Computed values

spinel Fe2GeO4 by Meep, on r2SCAN+U with the gap of HSE06 → wire-grid extinction ratio at 365 nm 0.8 dB, wire-grid transmittance at 365 nm 94 %
HfZr5N4 (C2/m) by Meep, on r2SCAN → wire-grid extinction ratio at 365 nm 21.7 dB, wire-grid transmittance at 365 nm 64 %
RuAl2 (I4/mmm) by Meep, on r2SCAN → wire-grid extinction ratio at 365 nm 53.5 dB, wire-grid transmittance at 365 nm 57 %